DFT results

| crystal | symmetry | system | functional | remark | result |
|---|---|---|---|---|---|
| Ti₂InN | R3m, #160 | on the lattice of Hf2InN | PBEsol+DMFT | - | electronic heat capacity coefficient 8.808 mJ/(mol K²) |
| Zr3MoMn8 | P1 | - | r²SCAN | - | E above hull 73 meV atom⁻¹; atomization energy per atom 4.10 eV per atom; DOS at the Fermi level 0.87 per eV per atom; band value of the electronic specific heat coefficient 24.6 mJ/(mol K²); crystallographic density Dx 7.04 g/cc |
| DyTaO₄ (dysprosium tantalate) | P2/c, #13 | - | r²SCAN | - | heat capacity at 50 K and constant volume 19.2 J/(mol K); heat capacity at 100 K and constant volume 49.2 J/(mol K); heat capacity at 200 K and constant volume 90.6 J/(mol K); heat capacity at 298 K and constant volume 113.4 J/(mol K); heat capacity at 600 K and constant volume 138.0 J/(mol K); heat capacity at 1000 K and constant volume 145.2 J/(mol K) |
| C₁₆H₂₄Br₄CuN₂ | C2, #5 | - | PBEsol+DMFT | doubtful: the run may have ended in a false, metastable or unconverged electronic or spin state | electronic heat capacity coefficient 39.67 mJ/(mol K²) |
| VW₃O₈ | Pmmn, #59 | - | PBEsol+DMFT | - | electronic heat capacity coefficient 17.46 mJ/(mol K²) |
| CrPd14Ga | P4/mmm | - | r²SCAN | - | E above hull 16 meV atom⁻¹; atomization energy per atom 4.14 eV per atom; DOS at the Fermi level 1.27 per eV per atom; band value of the electronic specific heat coefficient 47.7 mJ/(mol K²); crystallographic density Dx 11.31 g/cc |
| La₂Rh₅InB₂ | P4/mbm, #127 | - | r²SCAN | - | E above hull 32 meV atom⁻¹; atomization energy per atom 5.70 eV per atom; DOS at the Fermi level 0.37 per eV per atom; band value of the electronic specific heat coefficient 8.7 mJ/(mol K²); crystallographic density Dx 9.74 g/cc |
| ZrTaFe₇ | Cm, #8 | - | PBEsol+DMFT | - | electronic heat capacity coefficient 135.36 mJ/(mol K²) |
| C15 NbCr2 | Fd-3m | +1% uniaxial strain along [110] | PBEsol+DMFT | - | electronic heat capacity coefficient 10.761 mJ/(mol K²) |
| HfNb₆Mo₂ | C2/m, #12 | - | r²SCAN | - | E above hull 13 meV atom⁻¹; atomization energy per atom 6.30 eV per atom; DOS at the Fermi level 1.07 per eV per atom; band value of the electronic specific heat coefficient 22.68 mJ/(mol K²); crystallographic density Dx 9.61 g/cc; energy of formation including the spin-orbit interaction -0.055 eV per atom |
| LiSe₂Br₆ | C2/m, #12 | - | r2SCAN+rVV10 | - | E above hull 63 meV atom⁻¹; atomization energy per atom 2.20 eV per atom; DOS at the Fermi level 0.18 per eV per atom; band value of the electronic specific heat coefficient 3.78 mJ/(mol K²); crystallographic density Dx 4.10 g/cc |
| Ru5Ge | P2/m | +2% uniaxial strain along [010], other dimensions held | PBEsol+DMFT | - | electronic heat capacity coefficient 18.426 mJ/(mol K²) |
| TiV₂Mo | P4/mmm, #123 | - | r²SCAN | - | E above hull 52 meV atom⁻¹; atomization energy per atom 4.94 eV per atom; DOS at the Fermi level 1.08 per eV per atom; band value of the electronic specific heat coefficient 10.24 mJ/(mol K²); crystallographic density Dx 6.84 g/cc |
| AgPtAsO₆ | P-31c, #163 | - | r²SCAN | - | heat capacity at 50 K and constant volume 25.2 J/(mol K); heat capacity at 100 K and constant volume 63.9 J/(mol K); heat capacity at 200 K and constant volume 127.8 J/(mol K); heat capacity at 298 K and constant volume 166.5 J/(mol K); heat capacity at 600 K and constant volume 206.1 J/(mol K); heat capacity at 1000 K and constant volume 217.8 J/(mol K) |
| half-Heusler LuNiBi | - | - | PBEsol | - | minimum optical phonon frequency ω_min at the Γ point (imaginary modes negative) 133.1 cm^-1; orientation-averaged linear thermal expansion coefficient αL(300 K) 11.25 ×10⁻⁶ K⁻¹; Grüneisen γ(300 K) 1.672; molar heat capacity at constant pressure and 300 K 73.50 J/(mol K); S at 298.15 K 117.84 J/(mol K) |
| CdV₂S₆ | C2/m, #12 | - | PBEsol+DMFT | - | electronic heat capacity coefficient 5.499 mJ/(mol K²) |